CoNiAlSi2 (space group P2/c) / r2SCAN / cell volume V (20 atoms): 245.2 Å³
MgCl2·H2O (space group P21) / r2SCAN / unit cell volume (Z = 2): 182.6 Å³ / volume per atom: 15.22 Å³
AlAs / GFN1-xTB (tight binding) / conventional cell volume (Z = 4): 173.6 Å³ / volume per atom: 21.70 Å³
SrAgBiSe3 (space group P21/m) / PET-MAD-S 1.6 (machine-learned potential) / unit cell volume (Z = 2): 331.5 Å³
Rb2InAlF6 (space group P-1) / r2SCAN+rVV10 / cell volume: 167.4 Å³ / number of formula units Z: 1
TiZr3Mo2C3 (space group P3m1) / MACE-MPA-0 (machine-learned potential) / unit cell volume: 129.5 Å³ / number of atoms in the cell: 9
Rb2(SH)(SeH) (space group Pm) / HSE06 / unit cell volume: 172.9 Å³ / number of formula units Z: 1
Fe4CoBi4 (space group I4/m, no. 87) / r2SCAN / volume of the conventional unit cell (Z = 2): 372.3 Å³